Crystal	Symmetry	System	Functional	Calculated VBM–CBM gap [eV]
orthorhombic Zr₃S₄	Cmmm, #65	-	HSE06 hybrid DFT	0.00
triclinic C₈H₁₀N₁₄O₄	P-1, #2	+2% biaxial strain in (001), no Poisson relaxation	HSE06+D3	3.25
(010) orthorhombic RhAsTe surface	Pca2₁, #29	12.3-Å-thick slab	GW (G0W0@r²SCAN)	0.93
hexagonal MgCaGe	P-62m, #189	uniaxial strain ∥ [0001]: +1.6%	HSE06 hybrid DFT	0.21